Simulation summary

Formula & Space group & Functional & Modulus of rigidity [GPa] & Tensile modulus [GPa] & Poisson's coefficient ν & D_calc [g/cc] & Inverse volume compressibility [GPa] & Universal anisotropy factor AU \\
\hline
InVO(PO₄) & P1̄ & r2SCAN+U & 66.3 & 167 & 0.26 & 4.93 & 110 & 0.59 \\
ZrAgAu & Imm2 & r2SCAN & 40.1 & 110 & 0.37 & 11.7 & 133 & 5.7 \\